Crystal, Space group, Functional, Remark, CoFe–CoMn mixing energy (Pm-3m endmembers as reference) [meV per atom]
Co2FeMn, P4/mmm, vdW-DF2, doubtful, -10.67